La2Ni3RuSb4 (space group P-4m2, No. 115) was studied in r²SCAN, where its volume dependence of the magnetic moment, ∂ln m/∂ln V equals 1.85 and its bulk modulus equals 108 GPa.